Simulation summary

[DFT-r2SCAN] Co6Mn5Si in No. 71: nearest-neighbour bond length d(Co–Si) = 2.42 angstrom, nearest-neighbour bond length d(Mn–Co) = 2.43 angstrom